DFT results

Co3CuTi4 in Pmmm by EAM (force field) → unit-cell volume (Z = 1) 114.5 Å³
BaPt3 in I41/amd by DFT-r2SCAN → unit-cell volume 710.7 Å³, number of atoms in the cell 32
Bi2Se3 in Cm by optB86b-vdW → unit-cell volume 292.4 Å³, number of atoms in the cell 10
Ga3In3Se4Te2 in Cm by PET-OMat-S+D3(BJ) (machine-learned potential) → unit-cell volume 690.8 Å³, number of formula units Z 2
MgSiTe4Tl2 in I-42m by DFT-HSE06 → unit-cell volume (Z = 2) 517.5 Å³
Ge5Sb4Sn3 in P2 by PET-OMAD-S (machine-learned potential) → unit-cell volume (12 atoms) 284.8 Å³
CaBe13 in Fm-3c by DFT-r2SCAN → unit-cell volume (Z = 8) 1076 Å³
HfNZr2 in C2 by MACE-MPA-0 (machine-learned potential) → unit-cell volume (16 atoms) 287.1 Å³
CaCl4Rb2 in I4/mmm by r²SCAN+rVV10 → unit-cell volume 456.7 Å³, number of formula units Z 2
CdMnNi2 in I4/mmm by DFT (LDA) → unit-cell volume 99.41 Å³, number of formula units Z 2
BaBr6Ca2 in P-31m by DFT-r2SCAN → unit-cell volume 332.7 Å³, number of formula units Z 1, volume per atom 36.97 Å³
Cd2Zn2S3Te in P3m1 by MACE-MPA-0 (machine-learned potential) → unit-cell volume (8 atoms) 204.7 Å³